Calculated properties

Calculations on amorphous Ga-In-O (cation ratio Ga:In = 94:6) with r2SCAN with HSE06's shift (remark: a learned potential made the glass) yield a refractive index at a wavelength of 633 nm of 1.897. With an optimally tuned hybrid with spin-orbit coupling, we obtain for orthorhombic CuAlSnS4 (space group Imma) a theoretical band-gap energy of 1.69 eV. With BSE on r2SCAN, we obtain for tetragonal Cu2CdO4 (space group I41/a) a linear dichroism in O K-edge XAS of 1.23 Mb and a redshift of the first oxygen K-edge peak from the conduction band onset by the Bethe-Salpeter equation of 0.4 eV. With DFT (r2SCAN), we obtain for V2CrCo (space group P4/mmm) a CIE L* of 81, an a* value of -2, a color parameter b* of -2 and a CIELAB chroma C* of 3. Calculations on F on O's site in K2ZrGe2O7 (space group C2/c) (site 8f at 0.13 0.06 0.46, in the growth that favours it most) with r2SCAN with HSE06 band edges yield a ΔE_f(q = +1) with the Fermi energy at the VBM of -2.61 eV, a ΔE_f(q = 0) with the Fermi energy at the VBM of 1.77 eV and a ΔE_f(q = -1) with the Fermi energy at the VBM of 5.74 eV. With r2SCAN+rVV10, we obtain for orthorhombic Ba3SiTe5 (space group Pnma) (temperature: 300) a c-axis lattice thermal conductivity at 300 K from the Boltzmann transport equation with r2SCAN of 0.40 W m⁻¹ K⁻¹. With r2SCAN+rVV10, we obtain for tetragonal InSn2Se3 (space group I4/mmm) a formation energy per atom of -0.47 eV/atom. With DFT (r2SCAN), we obtain for tetragonal CePd2Si2 (space group I4/mmm) a real dielectric function ε_1(633 nm) of -7.6 and a dielectric loss factor ε″ at 633 nm wavelength of 14. Calculations on triclinic ScPd4Au5 (space group P-1) with DFT (r2SCAN) yield a N(E_F) with SOC of 0.31 per eV per atom. Calculations on monoclinic Sc8Co2In (space group C2/m) with DFT (r2SCAN) yield a net magnetization of 0.00 Bohr magnetons per atom. With DFT (r2SCAN), we obtain for orthorhombic Sc2PdSi3 (space group Fmmm) a shear modulus of elasticity of 61.5 GPa, a Young's modulus of 156 GPa, a Poisson's ratio σ of 0.27, a ρ_calc of 4.51 g/cc, a bulk modulus of 104 GPa and a universal anisotropy index A^U of 0.55. With r2SCAN+U shifted to the HSE06 gap, we obtain for monoclinic Ba2CuMnAl2F14 (space group C2/c) an index of refraction at 9° to the a-axis for a wavelength of 589 nm of 1.47, a refractive index along the b axis at 589 nm of 1.48 and a refractive index at 589 nm for light polarized nearly perpendicular to the ab plane of 1.51. With PET-MAD-S 1.6 (machine-learned potential), we obtain for tetragonal Ba2IrO4 (space group I4/mmm) an average volume per atom of 15.3 A^3/atom. With r2SCAN+U, we obtain for triclinic SrVMoO6 (space group P1) a heat capacity per unit mass at constant volume and 298 K of 0.510 J/g·K. With DFT (r2SCAN), we obtain for Fr3OsF7 (space group P4/mbm) a shortest Os–F distance of 1.94 Å and a shortest Fr–F distance of 3.04 Å. With r2SCAN with HSE06 band edges, we obtain for an yttrium antisite on the lanthanum site in cubic La3YO6 (space group Ia-3) a zero-phonon transition energy for electron capture by the q = +1 defect of 3.99 eV, a Franck–Condon relaxation energy on electron trapping by the +1 charge state of 0.98 eV, an avg. phonon energy (e⁻ capture at q = +1) of 45 meV, a lower limit on the Huang–Rhys factor for electron capture by a center of charge +1 of 22.0, a configuration-coordinate crossing-point barrier for electron capture by the +1 charge state of 2.32 eV and a peak photon energy emitted if electron capture by the +1 charge state is radiative of 3.02 eV. Calculations on cubic Cr4GeTe8 (space group F-43m) with hybrid DFT (HSE06) yield a theoretical band-gap energy of 0.00 eV. Calculations on tetragonal Cd2GeSiAs4 (space group I-4) with r2SCAN+rVV10 and r2SCAN (remark: signs depend on the cell's orientation) yield an e14 component of the piezoelectric stress tensor of 0.15 C/m2, an e15 component of the piezoelectric stress tensor of 0.02 C/m2, an e31 component of the piezoelectric stress tensor of -0.02 C/m2 and an e36 component of the piezoelectric stress tensor of -0.10 C/m2. Calculations on the (100) tetragonal InAlS2 surface (space group I4/mcm) (7.8 Å film) with SCAN+rVV10 yield a vacuum work function of 5.19 eV. With r2SCAN+rVV10, we obtain for the Hf (10-11)/Au (110) interface, fit 3 a work of separation per unit area of 4.15 J/m2, a shortest film–substrate distance of 2.74 Å and a ΔΦ (Hf relative to Au) of -0.977 eV. With r2SCAN+rVV10, we obtain for monoclinic Ti4CO2 (space group C2/c) a theoretical band-gap energy of 0.00 eV. Calculations on cubic Sr2RhTiO6 (space group Fm-3m) with DFT (r2SCAN) yield a real dielectric function ε_1(633 nm) of 6.3 and a dielectric loss factor ε″ at 633 nm wavelength of 0.56. Calculations on LaLuV2O8 (space group I-4m2) with hybrid DFT (HSE06) yield a theoretical band-gap energy of 4.47 eV. Calculations on C12H19NO3 (space group P1) with r2SCAN+rVV10 yield a m_e* at 4° from [110] of 3.5 m_e and an electron effective mass m_e* at 21° from a of 12 m_e.